DFT results

Q: What does r2SCAN+D4 with independent particles and r2SCAN+D4's gap, where absorption reaches 1 per μm give for ScOBr (Pmmn, no. 59) (gap: own, wavelength: 589, thickness: 500) (remark: by direct transitions alone, 0.36 eV above the indirect gap)?
A: The photon energy at which the absorption coefficient reaches 1 μm⁻¹ is 4.11 eV.

Task: estimate the r2SCAN with independent particles and r2SCAN's gap, where absorption reaches 1 per μm result for chalcopyrite ZnSnAs2 (I-42d, no. 122).
Answer: photon energy at which the absorption coefficient reaches 1 μm⁻¹ 0.50 eV

Q: What does r2SCAN+rVV10 with independent particles and r2SCAN+rVV10's gap, where absorption reaches 1 per μm give for Cs3Au3Sb2 (R-3m) (remark: by direct transitions alone, 0.19 eV above the indirect gap)?
A: The photon energy at which the absorption coefficient reaches 1 μm⁻¹ is 1.60 eV.

Q: What does r2SCAN+rVV10 with independent particles and HSE06's gap, where absorption reaches 1 per μm give for CsNbO2F2 (P4/mmm, no. 123) (gap: HSE06, wavelength: 589, thickness: 500) (remark: by direct transitions alone, 1.03 eV above the indirect gap)?
A: The photon energy at which the absorption coefficient reaches 1 μm⁻¹ is 3.69 eV.

Q: What does r2SCAN with independent particles and G0W0's gap, where absorption reaches 1 per μm give for Sr(PF6)Cl (P4/nmm, no. 129) (gap: G0W0, wavelength: 157, thickness: 500)?
A: The photon energy at which the absorption coefficient reaches 1 μm⁻¹ is 10.13 eV.

Task: estimate the r2SCAN with independent particles and HSE06's gap, where absorption reaches 1 per μm result for Sr3Ca3P4 (P3m1, no. 156) (gap: HSE06, wavelength: 589, thickness: 500) (remark: by direct transitions alone, 0.18 eV above the indirect gap).
Answer: photon energy at which the absorption coefficient reaches 1 μm⁻¹ 2.54 eV

Task: estimate the r2SCAN+rVV10 with independent particles and r2SCAN+rVV10's gap, where absorption reaches 1 per μm result for LuCdInSe3 (Cmcm, no. 63) (remark: by direct transitions alone, 0.18 eV above the indirect gap).
Answer: photon energy at which the absorption coefficient reaches 1 μm⁻¹ 1.83 eV

Task: estimate the r2SCAN with independent particles and HSE06's gap, where absorption reaches 1 per μm result for K3Nb3O6(BO3)2 (P31m, no. 157) (remark: 0.64 eV above the gap).
Answer: photon energy at which the absorption coefficient reaches 1 μm⁻¹ 4.56 eV

Task: estimate the r2SCAN with independent particles and optB86b-vdW's gap, where absorption reaches 1 per μm result for Sb2TeSe2 (R3m).
Answer: photon energy at which the absorption coefficient reaches 1 μm⁻¹ 0.36 eV

Q: What does r2SCAN with independent particles and HSE06's gap, where absorption reaches 1 per μm give for Nb2O5 (P41212, no. 92) (remark: by direct transitions alone, 0.99 eV above the indirect gap)?
A: The photon energy at which the absorption coefficient reaches 1 μm⁻¹ is 4.61 eV.

Q: What does r2SCAN+rVV10 with independent particles and HSE06's gap, where absorption reaches 1 per μm give for CsAgO2 (Cmcm, no. 63) (remark: by direct transitions alone, 0.34 eV above the indirect gap)?
A: The photon energy at which the absorption coefficient reaches 1 μm⁻¹ is 3.11 eV.

Q: What does r2SCAN+rVV10 with independent particles and HSE06's gap, where absorption reaches 1 per μm give for Li2S2 (P63/mmc, no. 194) (remark: by direct transitions alone, 0.08 eV above the indirect gap)?
A: The photon energy at which the absorption coefficient reaches 1 μm⁻¹ is 2.16 eV.